MgTiGa<sub>2</sub> in P4/mmm, no. 123; DFT (r2SCAN); resistivity from phonons at 300 K (in the basal plane): 11.36 μΩ cm; resistivity from phonons at 300 K (along c): 9.547 μΩ cm; electron-phonon coupling constant λ: 0.179; electrons' mean free path at 300 K: 14.93 nm
LaCo<sub>2</sub>GeSi in I4mm, no. 107; DFT (r2SCAN); resistivity from phonons at 300 K (in the basal plane): 28.87 μΩ cm; resistivity from phonons at 300 K (along c): 11.91 μΩ cm; electron-phonon coupling constant λ: 0.239; electrons' mean free path at 300 K: 8.179 nm
Sr<sub>2</sub>Au<sub>3</sub>Sn in R-3m, no. 166; DFT (r2SCAN); resistivity from phonons at 300 K (in the basal plane): 28.01 μΩ cm; resistivity from phonons at 300 K (along c): 17.13 μΩ cm; electron-phonon coupling constant λ: 0.537; electrons' mean free path at 300 K: 6.805 nm
Pt<sub>2</sub>Ge in I4/mmm, no. 139, constrained to the Pt<sub>2</sub>Si lattice; DFT-PBEsol; resistivity from phonons at 300 K (in the basal plane): 5.732 μΩ cm; resistivity from phonons at 300 K (along c): 3.915 μΩ cm; electron-phonon coupling constant λ: 0.297; electrons' mean free path at 300 K: 30.99 nm